Simulation summary

Formula & Symmetry & Case & Functional & Vacuum work function [eV] \\
\hline
TaNiS$_5$ (010) surface & #63 & outermost layer S, subsurface 4 S & r²SCAN+rVV10 & 6.2 \\
BaFe$_2$Al$_9$ (11$\bar{2}$0) surface & #191 & - & DFT (r2SCAN) & 3.9 \\
B20 PtGa (210) surface & - & - & DFT (r2SCAN) & 4.8 \\
MgCu$_2$Sn (20$\bar{2}$1) surface & #194 & - & DFT (r2SCAN) & 3.9 \\
Pd$_5$SnSe$_2$ & #139 & 2D sheet, 2-layer & rVV10 & 5.0 \\
Ca$_2$Pd$_2$Sb (001) surface & #15 & outermost layer half a layer of Sb, subsurface Ca & DFT (r2SCAN) & 3.4 \\
La$_2$Ni$_3$ (110) surface & #64 & outermost layer Ni, subsurface LaNi & DFT (r2SCAN) & 2.9 \\
Ag$_3$BiO$_4$ (111) surface & #218 & outermost layer Bi, subsurface 3 O & DFT (r2SCAN) & 4.4 \\
Y3Sb2Te & P-3m1 & (10-10) surface, 11.2 Å film & DFT (PBEsol) & 3.8 \\
Ti$_2$Mo$_2$N$_3$ (100) surface & #139 & - & DFT (r2SCAN) & 3.3 \\
PrCo2Ge2(116) & I4/mmm, tetragonal & - & DFT (r2SCAN) & 3.9 \\
Mn$_2$Fe$_2$AsSe$_2$ (001) surface & #11 & - & DFT (r2SCAN) & 4.1 \\
LiMoN$_2$ (10$\bar{1}$1) surface & #194 & - & DFT (r2SCAN) & 5.2 \\
Mg2Sc2Pt3 & R-3m & (10-11) surface, 11.6 Å film & DFT (PBEsol) & 3.0 \\
tetragonal LaC$_2$ (110) surface & - & outermost layer LaC$_2$, subsurface LaC$_2$ & DFT (r2SCAN) & 2.2 \\
Th2In & I4/mcm & (111) surface & DFT (r2SCAN) & 3.5 \\